| crystal | space group | method | result |
|---|---|---|---|
| In2GeSiO7 | Cm | MACE-MPA-0 (machine-learned potential) | conventional cell volume 284.9 Å³; number of formula units Z 2 |
| CuAg2O | C2/m | LDA+U | volume of the conventional unit cell 205.5 Å³; number of formula units Z 4; volume per atom 12.85 Å³ |
| Co3Pt5 | P4/mmm | MACE-MPA-0 (machine-learned potential) | unit cell volume (8 atoms) 112.8 Å³ |
| ZrIr4Sn6 | I-42m | GGA-PBEsol | conventional cell volume 457.6 Å³; number of formula units Z 2; volume per atom 20.80 Å³ |